DFT results

crystal; space group; functional; result
GeSi4C4Sn; I-4, No. 82; vdW-DF2; "volume of the unit cell (20 atoms) 280.8 Å³; volume per atom 14.04 Å³"
cadmium bismuth oxide Cd4Bi2O; I4/mmm, No. 139; r2SCAN; volume of the unit cell (Z = 2) 335.7 Å³
Ga4Sb3P; P-43m, No. 215; LAK; "volume of the unit cell 224.7 Å³; number of formula units Z 1"
Sc-Rh-Pd compound Sc4Rh3Pd; P4/mmm, No. 123; r2SCAN; "volume of the unit cell 135.0 Å³; number of formula units Z 1; volume per atom 16.87 Å³"
CoPd3Cu2Sn6; P-3m1; PBE; "volume of the unit cell (Z = 1) 241.4 Å³; volume per atom 20.12 Å³"
wurtzite HgTe; P63mc; PBEsol; volume of the unit cell (Z = 2) 138.6 Å³
L12 AuCu3; Pm-3m; r2SCAN; "volume of the unit cell 52.24 Å³; number of atoms in the cell 4"
manganese monouranate; Imma, No. 74; r2SCAN+U; "volume of the unit cell (24 atoms) 313.4 Å³; volume per atom 13.06 Å³"
Pt2Pd2GeNi; Pmmm; PBEsol; volume of the unit cell (6 atoms) 93.86 Å³
Re-Os-Cu compound Re3OsCu; P-3m1, No. 164; r2SCAN; "volume of the unit cell 141.1 Å³; number of formula units Z 2"
Cu-Sn compound Cu5Sn; Cmmm, No. 65; PBEsol; "volume of the unit cell 155.6 Å³; number of formula units Z 2"
Lu2P3N7; P-421m; HSEsol; "volume of the unit cell 258.7 Å³; number of formula units Z 2"
Ti2Be; I4/mcm; r2SCAN; volume of the unit cell (Z = 4) 168.4 Å³
Pt-Ni-Cu-Al compound PtNiCuAl3; P4mm, No. 99; vdW-DF2; "volume of the unit cell 85.27 Å³; number of atoms in the cell 6"
1T-SnSe2; P-3m1; revPBE+D3(BJ); "volume of the unit cell 74.09 Å³; number of atoms in the cell 3"
Ba6ZnAu; I4/mmm; r2SCAN; "volume of the unit cell 768.7 Å³; number of formula units Z 2"
barium bismuth oxide Ba2Bi2O5; P21/c, No. 14; SCAN; volume of the unit cell (Z = 2) 335.8 Å³
Sc-Cu-Al compound Sc6CuAl3; P21/m, No. 11; r2SCAN; volume of the unit cell (Z = 2) 399.4 Å³
B1 indium mononitride; -; PBEsol; volume of the unit cell (8 atoms) 100.8 Å³
potassium bismuth oxide K3BiO4; P-1, No. 2; r2SCAN+rVV10; "volume of the unit cell (16 atoms) 295.5 Å³; volume per atom 18.47 Å³"
Rb2InCrF6; Fm-3m; r2SCAN+U; "volume of the unit cell 715.6 Å³; number of atoms in the cell 40; volume per atom 17.89 Å³"
GaSiSe; R-3m, No. 166; r2SCAN+rVV10; "volume of the unit cell (hexagonal axes) 416.9 Å³; number of formula units Z 6"
PtAg2Cu; Cmmm; LDA; "volume of the unit cell 116.7 Å³; number of formula units Z 2"
K3TaO8; I-42m; MACE-MPA-0 (machine-learned potential); volume of the unit cell (Z = 2) 395.8 Å³